First-principles data

* CsCl-type FeSi(2 1 1), NSP calculation: r²SCAN workfunction 4.85 eV
* rhombohedral Bi3In3Se8(11-20) (space group #166): r2SCAN+rVV10 workfunction 4.46 eV
* monoclinic Fe5Pd3(1 1 1) (space group #12): r²SCAN workfunction 4.62 eV
* orthorhombic NbMnP(0 0 1) (space group #62), top layer Mn, then P: r²SCAN workfunction 4.00 eV
* tetragonal Ce3Ga4Cl(1 1 0) (space group #140), top layer Ce, then 2 Ga: r²SCAN workfunction 2.83 eV
* monoclinic Y2Pt6Al(1 1 0) (space group #12), top layer Pt, then Y: r²SCAN workfunction 3.73 eV
* Cr3Si-type Ti3Hg(1 1 1): r²SCAN workfunction 3.69 eV
* rhombohedral Ag3Cu4(11-20) (space group #166), 5.5 Å thick film: WC (remark: doubtful: the k-mesh, or the interpolation on it, may be too coarse) workfunction 4.22 eV
* tetragonal CePt2In6Pb(1 1 8) (space group #139): RPBE workfunction 3.74 eV
* hexagonal Ba2CuZn(10-10) (space group #194), 7.7 Å thick film: HSE06 (remark: doubtful: the k-mesh, or the interpolation on it, may be too coarse) workfunction 2.61 eV
* orthorhombic ZrPdIn2(0 1 0) (space group #63), 10.4 Å thick film: r2SCAN+rVV10 workfunction 3.96 eV
* monoclinic Sc5S2(0 0 1) (space group #15), 12.4 Å thick film: HSE12s workfunction 3.38 eV
* monoclinic Ho2Al3Si2(0 1 0) (space group #12), top layer Ho2Al3Si2, then Ho2Al3Si2: r²SCAN workfunction 3.96 eV
* cubic Mg4Ir7As6(1 0 0) (space group #229), top layer Mg4Ir2, then As: r²SCAN workfunction 4.33 eV
* L21 Co2MnSi(1 1 1), top layer Mn, then Co: r²SCAN workfunction 4.01 eV
* tetragonal Cu3SbTe4(1 0 2) (space group #121): r²SCAN workfunction 5.06 eV
* tetragonal Nb5Cu4Si4(1 0 0) (space group #87), top layer Si, then Cu: r²SCAN workfunction 4.50 eV
* Pt4NiCu5, film, in (100) orientation,, ca. 13 Å thick, in the ordered crystal's own setting, outermost Cu sites occupied by Ag: r²SCAN (remark: doubtful) workfunction 4.69 eV
* KCuSe2 (space group Pmmm), (011) surface: r2SCAN+rVV10 workfunction 4.63 eV
* tetragonal Nb4N3(1 0 1), top layer a half-occupied layer of Nb, then NbN: r²SCAN workfunction 3.32 eV
* monoclinic Au4In(1 1 1) (space group #12), top layer Au4In, then Au4In: r²SCAN workfunction 4.87 eV
* monoclinic Ca4Fe9O17(1 1 0) (space group #5), top layer 2 O, then Fe: r²SCAN workfunction 4.60 eV
* hexagonal La2Cu6P3(10-10) (space group #189), 12.4 Å thick film: BEEF-vdW workfunction 3.11 eV
* cubic Co3SnB(1 1 1) (space group #221): r²SCAN workfunction 4.70 eV